First-principles data

| crystal | space group | case | method | remark | result |
|---|---|---|---|---|---|
| monoclinic HfO2 | P21/c | Ba on Hf's site next to Ca on Hf's site | PBE0 | the host may rearrange around Ba_Hf–Ca_Hf(-2) | metastable (3−/2−) CTL above the VBM 2.75 eV |
| α-quartz germania | P3_121, no. 152 | complex formed by Si substituting for Ge and an O vacancy (Si_Ge–V_O) | HSE06 hybrid DFT | Si_Ge–v_O(+2) may not be converged | metastable (+/2+) CTL above the VBM 3.22 eV; metastable (+/2+) CTL below the CBM 2.25 eV |
| monoclinic ZrO2 | P21/c | C on O's site next to Mg on Zr's site | HSE06 hybrid DFT | the host may rearrange around C_O–Mg_Zr(+6); C_O–Mg_Zr(+6) may not be converged | metastable (5+/6+) CTL above the VBM 1.16 eV; metastable (5+/6+) CTL below the CBM 4.05 eV |
| InGaZnO4 | P2/m | Mg on Zn's site next to a vacancy of Ga, an ordered alloy | HSE06 hybrid DFT | the host may rearrange around Mg_Zn–v_Ga(0) | metastable (−/0) CTL above the VBM 1.88 eV; metastable (−/0) CTL below the CBM 1.11 eV |